Simulation summary

At the DD-r2SCANH with spin-orbit coupling level, orthorhombic F₅KNaNbO (Pna2₁) shows a calculated energy band gap of 9.84 eV.
According to r2SCAN meta-GGA, monoclinic BiCs₂LaSe₄ (P2/m) (remark: without LO-TO splitting) has an ω_max(Γ) of 161 1/cm.
At the r2SCAN with HSE06 band edges level, Vac(Si) in alpha-N₄Si₃ (P31c) (Wyckoff site 6c, atomic coordinates 0.08, 0.51, 0) (remark: further charges may be stable) shows an E_ZPL (hole capture, initial charge -3) of 3.57 eV, a reorganisation energy λ for hole capture by a centre of charge -3 of 1.81 eV, an avg. phonon energy (h⁺ capture at q = -3) of 28 meV, a lower-bound estimate of the Huang–Rhys parameter S for hole trapping in charge state -3 of 63.8, a classical activation energy for non-radiative capture of a hole by the defect with charge -3 of 0.43 eV and an emission peak energy for radiative hole capture in charge state -3 of 1.76 eV.
According to r2SCAN shifted to the HSE06 gap, trigonal BiF₆LiZn (P3̄1c) has a long-wavelength limit of the optical refractive index n∞ of 1.63, an optical dielectric constant of 2.66, an index of refraction n for 589 nm light of 1.65, a birefringence in the long-wavelength limit of 0.009, a birefringence at 589 nm of 0.010 and a reciprocal dispersive power of 44.
According to r2SCAN+rVV10, monoclinic CeNaS₄Sr₂ (P2/m) has a ΔE_hull of 30 meV atom⁻¹, a cohesive energy (E_coh) of 4.96 eV atom⁻¹ and a calculated density of 3.76 g/cm³.
According to r2SCAN+rVV10, a self-trapped hole in zinc blende MgTe (remark: no self-trapped carrier was found) has a self-trapping energy of 0.00 eV.
According to r2SCAN meta-GGA, hexagonal BiN₂SSc₄ (P6̄m2) has a real dielectric function ε1(633 nm) of -2.0 and an imaginary dielectric function ε2(633 nm) of 8.4.
According to r2SCAN+rVV10, orthorhombic BiInSn₂Te₅ (Cmc2₁) has a calculated smallest valence-to-conduction band separation at the same k-point of 1.21 eV and a bandgap calculated with spin–orbit coupling (SOC) of 0.64 eV.
At the HSE06 hybrid DFT level, monoclinic K₂NiZr₂F₁₂·6H₂O (P2₁/c) shows a calculated energy band gap of 6.53 eV.
According to r2SCAN meta-GGA, InAsO3 (Pnma) has a principal component of the electric field gradient at the indium site of -6.20 ×10²¹ V/m², a ηQ(In) of 0.85, a magnitude of the In quadrupole coupling constant of 116 MHz, a max. NQR freq. (In) of 18.1 MHz, a principal component of the electric field gradient at the arsenic site of -24.4 ×10²¹ V/m² and a ηQ(As) of 0.17.
According to strained cells' stresses (r2SCAN+rVV10), RuGa2 (Fddd) has an AMSET input longitudinal modulus of 324 GPa.
According to DFT (PBEsol), Ag3ZrF7 (R3m) has an atomic volume of 13.8 A^3/atom.
At the r2SCAN meta-GGA level, gold/AlGaSb₂(110) shows an interfacial energy γ of 0.0783 J m⁻².
According to r2SCAN meta-GGA, BaGa4Ge3 (P4/mmm) has an intensity reflection coefficient at 450 nm of 64 %, an intensity reflection coefficient at 550 nm of 61 %, an intensity reflection coefficient at 633 nm of 65 % and an intensity reflection coefficient at 650 nm of 66 %.
At the r2SCAN+rVV10 level, KAuSe2 (P4/mbm) (at 300 K) shows a median group speed of heat-carrying modes in the direction of poorest heat conduction of 0.94 km s⁻¹ and a median relaxation time of heat-carrying phonons along the lowest-κ direction of 14 ps.
According to r2SCAN meta-GGA, Ca2PdGe2 (C2/m) has an elastic stiffness C44 of 42.2 GPa, an elastic stiffness C55 of 41.1 GPa, an elastic stiffness C66 of 40.3 GPa, an elastic stiffness C15 of -4.7 GPa, an elastic stiffness C25 of 9.5 GPa and an elastic stiffness C35 of 2.6 GPa.